Q: What does DFT (r2SCAN) give for Sc5As4S [No. 71]?
A: The total e–ph coupling constant is 0.16, the partial λ of the lowest three phonon branches relative to λ_tot is 6 %, the superconducting transition temperature is 0.00 K, the T_c^aniso is 0.00 K, the phonon-enhanced Sommerfeld coefficient is 5.6 mJ/(K² mol of formula units) and the electronic density of states N(E_F) for both spin directions is 0.20 per eV per atom.

Q: What does DFT (r2SCAN) give for BaCuAl6 [No. 123]?
A: The total e–ph coupling constant is 0.34, the partial λ of the lowest three phonon branches relative to λ_tot is 19 %, the superconducting transition temperature is 0.00 K, the T_c^aniso is 0.11 K, the phonon-enhanced Sommerfeld coefficient is 7.9 mJ/(K² mol of formula units) and the electronic density of states N(E_F) for both spin directions is 0.31 per eV per atom.